[r2SCAN] NiGe (nickel germanide) in P6₃/mmc, No. 194: unit cell volume (4 atoms) = 55.04 Å³, volume per atom = 13.76 Å³